{"formula": "Co3Pd5", "sg": "P4/mmm, #123", "xc": "DFT-r2SCAN", "mean Bader charge (Co) [e]": 0.46, "mean Bader charge (Pd) [e]": -0.27}
{"formula": "V4MoRu3", "sg": "Pmmm", "xc": "DFT-r2SCAN", "mean Bader charge (V) [e]": 1.01, "mean Bader charge (Mo) [e]": -0.48, "mean Bader charge (Ru) [e]": -1.18}
{"formula": "Nb3Ir2Pd", "sg": "P4/mmm, #123", "xc": "DFT-r2SCAN", "mean Bader charge (Nb) [e]": 1.11, "mean Bader charge (Ir) [e]": -1.21, "mean Bader charge (Pd) [e]": -0.91}
{"formula": "LaTiP2", "sg": "R-3m, #166", "xc": "DFT-r2SCAN", "mean Bader charge (La) [e]": 1.54, "mean Bader charge (Ti) [e]": 1.59, "mean Bader charge (P) [e]": -1.56}